DFT results

Compound & Space group & System & Functional & Remark & Result \\
\hline
trigonal BaY$_6$Si$_3$B$_6$O$_{24}$F$_2$ & P3m1 & holes & r2SCAN+SOC & The holes are so heavy that they may hop rather than move in bands, which the calculation assumes & S at carrier concentration 1e+18 cm⁻³ and T = 300 K 824 μV/K; S at carrier concentration 1e+19 cm⁻³ and T = 300 K 626 μV/K; S at carrier concentration 1e+20 cm⁻³ and T = 300 K 427 μV/K; S at carrier concentration 1e+21 cm⁻³ and T = 300 K 226 μV/K \\
cubic ordered Mg$_{0.25}$Zn$_{0.75}$S & P-43m & holes & HSE06+SOC & - & S at carrier concentration 1e+18 cm⁻³ and T = 300 K 593 μV/K; S at carrier concentration 1e+19 cm⁻³ and T = 300 K 397 μV/K; S at carrier concentration 1e+20 cm⁻³ and T = 300 K 214 μV/K; S at carrier concentration 1e+21 cm⁻³ and T = 300 K 77 μV/K \\
modified spinel Mg$_2$SiO$_4$ & - & mobile electrons & r2SCAN+SOC & - & S at carrier concentration 1e+18 cm⁻³ and T = 300 K -378 μV/K; S at carrier concentration 1e+19 cm⁻³ and T = 300 K -190 μV/K; S at carrier concentration 1e+20 cm⁻³ and T = 300 K -57 μV/K \\
tetragonal Bi$_2$OSe$_2$ & P4/nmm & holes & r2SCAN+SOC & The undoped crystal's own electrons and holes change the coefficient by 10 μV/K or more up to 10¹⁹ per cm³ at 600 K and up to 10²⁰ at 900 K, and the second set's often at heavier doping and lower temperature too. Those values, of which some even have their sign reversed, hang on the gap, and on giving electrons and holes the same relaxation time. r2SCAN usually makes a gap too narrow. HSE06 gives these bands a gap of 0.48 eV & S at carrier concentration 1e+18 cm⁻³ and T = 300 K 472 μV/K; S at carrier concentration 1e+19 cm⁻³ and T = 300 K 275 μV/K; S at carrier concentration 1e+20 cm⁻³ and T = 300 K 90 μV/K; S at carrier concentration 1e+21 cm⁻³ and T = 300 K 60 μV/K \\
monoclinic AgMnO$_4$ & P2$_1$/c & holes & HSE06+SOC & - & S at carrier concentration 1e+18 cm⁻³ and T = 300 K 642 μV/K; S at carrier concentration 1e+19 cm⁻³ and T = 300 K 444 μV/K; S at carrier concentration 1e+20 cm⁻³ and T = 300 K 250 μV/K; S at carrier concentration 1e+21 cm⁻³ and T = 300 K 77 μV/K \\
rhombohedral Mg$_2$ScSbO$_6$ & R3 & mobile electrons & HSE06+SOC & - & S at carrier concentration 1e+18 cm⁻³ and T = 300 K -400 μV/K; S at carrier concentration 1e+19 cm⁻³ and T = 300 K -210 μV/K; S at carrier concentration 1e+20 cm⁻³ and T = 300 K -67 μV/K; S at carrier concentration 1e+21 cm⁻³ and T = 300 K -47 μV/K \\
ZnTiN2 & Pna21 & holes & r2SCAN+SOC & - & S at carrier concentration 1e+18 cm⁻³ and T = 300 K 698 μV/K; S at carrier concentration 1e+19 cm⁻³ and T = 300 K 499 μV/K; S at carrier concentration 1e+20 cm⁻³ and T = 300 K 303 μV/K; S at carrier concentration 1e+21 cm⁻³ and T = 300 K 120 μV/K \\
trigonal LiSrAlF$_6$ & P-31c & mobile electrons & HSE06+SOC & - & S at carrier concentration 1e+18 cm⁻³ and T = 300 K -421 μV/K; S at carrier concentration 1e+19 cm⁻³ and T = 300 K -228 μV/K; S at carrier concentration 1e+20 cm⁻³ and T = 300 K -76 μV/K \\
monoclinic Pb(OH)Cl & C2/m & holes & r2SCAN+SOC & - & S at carrier concentration 1e+18 cm⁻³ and T = 300 K 608 μV/K; S at carrier concentration 1e+19 cm⁻³ and T = 300 K 410 μV/K; S at carrier concentration 1e+20 cm⁻³ and T = 300 K 215 μV/K; S at carrier concentration 1e+21 cm⁻³ and T = 300 K 58 μV/K \\
orthorhombic K$_2$CuCl$_3$ & Pnma & holes & HSE06+SOC & - & S at carrier concentration 1e+18 cm⁻³ and T = 300 K 746 μV/K; S at carrier concentration 1e+19 cm⁻³ and T = 300 K 547 μV/K; S at carrier concentration 1e+20 cm⁻³ and T = 300 K 348 μV/K; S at carrier concentration 1e+21 cm⁻³ and T = 300 K 150 μV/K \\
monoclinic BaSrGaGeN & P2$_1$/m & mobile electrons & r2SCAN+SOC & The undoped crystal's own electrons and holes change the coefficient by 10 μV/K or more up to 10¹⁹ per cm³ at 300 K, up to 10²⁰ at 600 K and up to 10²⁰ at 900 K, and the second set's often at heavier doping and lower temperature too. Those values, of which some even have their sign reversed, hang on the gap, and on giving electrons and holes the same relaxation time. r2SCAN usually makes a gap too narrow. HSE06 gives these bands a gap of 0.37 eV & S at carrier concentration 1e+18 cm⁻³ and T = 300 K 76 μV/K; S at carrier concentration 1e+19 cm⁻³ and T = 300 K -196 μV/K; S at carrier concentration 1e+20 cm⁻³ and T = 300 K -120 μV/K; S at carrier concentration 1e+21 cm⁻³ and T = 300 K -28 μV/K \\
orthorhombic CsBr$_3$ & Pnma & holes & r2SCAN+SOC & - & S at carrier concentration 1e+18 cm⁻³ and T = 300 K 710 μV/K; S at carrier concentration 1e+19 cm⁻³ and T = 300 K 511 μV/K; S at carrier concentration 1e+20 cm⁻³ and T = 300 K 314 μV/K; S at carrier concentration 1e+21 cm⁻³ and T = 300 K 123 μV/K \\